Task: estimate the r²SCAN+U shifted to the HSE06 gap result for Na4Ni5(PO4)2(P2O7)2 (P21/c, monoclinic).
Answer: refractive index n (λ → ∞) 1.65, high-frequency dielectric constant 2.72, RI at 589 nm 1.66, long-wavelength birefringence 0.017, birefringence value (Δn) at λ = 589 nm 0.018 and Abbe's number 60

Experiment gives Tl2WO4 (phase not stated) a refractive index of 2.08 (at 589 nm).
Task: estimate the r²SCAN shifted to the HSE06 gap result for thallium tungstate (Tl2WO4) (P-3m1, trigonal).
Answer: refractive index n (λ → ∞) 2.06, high-frequency dielectric constant 4.25, RI at 589 nm 2.13, long-wavelength birefringence 0.004, birefringence value (Δn) at λ = 589 nm 0.012 and Abbe's number 23

Task: estimate the r²SCAN+rVV10 shifted to the HSE06 gap result for C2H6O6S2Zn (Cc).
Answer: refractive index n (λ → ∞) 1.69, high-frequency dielectric constant 2.86, RI at 589 nm 1.71, long-wavelength birefringence 0.039, birefringence value (Δn) at λ = 589 nm 0.042 and Abbe's number 50

Task: estimate the r²SCAN shifted to the HSE06 gap result for KB3SeO7 (P21/c, monoclinic).
Answer: refractive index n (λ → ∞) 1.56, high-frequency dielectric constant 2.44, RI at 589 nm 1.58, long-wavelength birefringence 0.086, birefringence value (Δn) at λ = 589 nm 0.092 and Abbe's number 51

Task: estimate the r²SCAN+rVV10 shifted to the HSE06 gap result for Tl2ThSnS4 (P2/m, monoclinic).
Answer: refractive index n (λ → ∞) 2.96, high-frequency dielectric constant 8.76, RI at 589 nm 3.47, long-wavelength birefringence 0.111, birefringence value (Δn) at λ = 589 nm 0.147 and lowest photon energy with direct absorption coefficient α_dir ≥ 1 μm⁻¹ 1.86 eV

Q: What does r²SCAN+rVV10 shifted to the HSE06 gap give for RbNp2Cl6 (P-1, triclinic)?
A: The refractive index n (λ → ∞) is 1.85, the high-frequency dielectric constant is 3.41, the RI at 589 nm is 1.94, the long-wavelength birefringence is 0.188, the birefringence value (Δn) at λ = 589 nm is 0.317 and the lowest photon energy with direct absorption coefficient α_dir ≥ 1 μm⁻¹ is 2.35 eV.

Q: What does r²SCAN shifted to the HSE06 gap give for M-fergusonite lutetium niobate?
A: The refractive index n (λ → ∞) is 2.13, the high-frequency dielectric constant is 4.54, the RI at 589 nm is 2.18, the long-wavelength birefringence is 0.119, the birefringence value (Δn) at λ = 589 nm is 0.130 and the Abbe's number is 37.

Task: estimate the r²SCAN+rVV10 shifted to the HSE06 gap result for CsKCaBr4 (I4mm).
Answer: refractive index n (λ → ∞) 1.67, high-frequency dielectric constant 2.78, RI at 589 nm 1.70, long-wavelength birefringence 0.008, birefringence value (Δn) at λ = 589 nm 0.008 and Abbe's number 35

Q: What does r²SCAN+U shifted to the HSE06 gap give for SrMo3O6(PO4)2 (P21/m, monoclinic)?
A: The refractive index n (λ → ∞) is 2.01, the high-frequency dielectric constant is 4.03, the RI at 589 nm is 2.09, the long-wavelength birefringence is 0.147, the birefringence value (Δn) at λ = 589 nm is 0.197 and the lowest photon energy with direct absorption coefficient α_dir ≥ 1 μm⁻¹ is 2.60 eV.

Task: estimate the r²SCAN shifted to the HSE06 gap result for Gd3CuSiS7 (P63).
Answer: refractive index n (λ → ∞) 2.58, high-frequency dielectric constant 6.68, RI at 589 nm 2.75, long-wavelength birefringence 0.077, birefringence value (Δn) at λ = 589 nm 0.104 and Abbe's number 11

Task: estimate the r²SCAN shifted to the HSE06 gap result for KPuO3Cl (P21/m).
Answer: refractive index n (λ → ∞) 1.91, high-frequency dielectric constant 3.67, RI at 589 nm 2.03, long-wavelength birefringence 0.121, birefringence value (Δn) at λ = 589 nm 0.178 and Abbe's number 7.1

Q: What does r²SCAN shifted to the HSE06 gap give for Zn2Ga2O5 (R3m, rhombohedral)?
A: The refractive index n (λ → ∞) is 1.91, the high-frequency dielectric constant is 3.64, the RI at 589 nm is 1.96, the long-wavelength birefringence is 0.012, the birefringence value (Δn) at λ = 589 nm is 0.009 and the Abbe's number is 23.